DFT results

* L12 LuPt3: DFT (PBEsol) cell volume (Z = 1) 65.13 Å³
* Ru2Sb2TeS (P2_1, #4): DFT (PBE) unit cell volume 249.4 Å³, number of formula units Z 2, volume per atom 20.79 Å³
* AgIr2Cd3 (P4/mmm, #123): DFT (r2SCAN) unit cell volume (Z = 1) 102.8 Å³, volume per atom 17.13 Å³
* ordered MoGa0.75Al4.25 (C2, #5): DFT (PBEsol) unit cell volume (48 atoms) 726.7 Å³
* Cu2SeS (P-6m2, #187): vdW-DF3-opt2 unit cell volume 222.4 Å³, number of formula units Z 3
* TiMoCu2 (Imm2): r2SCAN+D3(BJ)-ATM unit cell volume 109.0 Å³, number of formula units Z 2
* Zn2Ir4NaKGe4 (Pmma, #51): r2SCAN+rVV10 cell volume (24 atoms) 449.0 Å³
* Sc6N3S2O (C2/m, #12): hybrid DFT (HSE06) conventional cell volume 317.4 Å³, number of formula units Z 2
* Rb2MnTiCl6 (Cm): r2SCAN+U+rVV10 cell volume V (Z = 4) 1054 Å³, volume per atom 26.36 Å³
* Rh3Th7 (P6_3mc, #186): DFT (r2SCAN) unit-cell volume 545.8 Å³, number of atoms in the cell 20
* Pd2Co3NiSn8 (P1): DFT (PBEsol) unit cell volume (14 atoms) 255.5 Å³
* In4NP3 (R3m, #160): PET-MAD-S 1.6 (machine-learned potential) unit cell volume (hexagonal axes, 24 atoms) 551.3 Å³, volume per atom 22.97 Å³